DFT results

DFT (PBE) predicts that NaIn (space group Fd-3m) has a unit cell volume of 416.1 Å³, a number of atoms in the cell of 16 and a volume per atom of 26.01 Å³.
r2SCAN meta-GGA predicts that trigonal Bi15Mg32SbO72 (space group P3, #143) has a unit cell volume of 1373 Å³ and a number of atoms in the cell of 120.
r2SCAN meta-GGA gives LiSn (space group Imma) a cell volume (16 atoms) of 331.2 Å³ and a volume per atom of 20.70 Å³.
MACE-MPA-0 (machine-learned potential) gives tetragonal GaAl2P3 (space group I-4m2, #119) a cell volume of 249.3 Å³ and a number of atoms in the cell of 12.
r2SCAN+rVV10 gives orthorhombic YScTe3 (space group Fddd, #70) a unit cell volume (80 atoms) of 2551 Å³.
WC predicts that diamond cubic Si (space group Fd-3m, #227) has a unit-cell volume of 161.7 Å³ and a number of atoms in the cell of 8.
DFT-LDA gives monoclinic MgAgF4 (space group P2_1/c, #14) a cell volume of 135.5 Å³, a number of formula units Z of 2 and a volume per atom of 11.29 Å³.
vdW-DF-C09 predicts that MgZnSe2 (space group R-3m) has a volume of the conventional unit cell (hexagonal axes) of 234.4 Å³ and a number of atoms in the cell of 12.
SG4 predicts that monoclinic HfTiSi4 (space group C2/m, #12) has a volume of the unit cell of 177.4 Å³ and a number of atoms in the cell of 12.
r2SCAN+U predicts that monoclinic NaTl2WF6 (space group C2/m, #12) has a unit cell volume (Z = 2) of 321.2 Å³ and a volume per atom of 16.06 Å³.
r2SCAN+SOC predicts that trigonal VNb3C2N2 (space group P3m1, #156) has a unit cell volume (Z = 1) of 85.19 Å³.
DFT (PBEsol) predicts that orthorhombic CdSnO3 (space group Pnma, #62) has a unit-cell volume (20 atoms) of 244.0 Å³.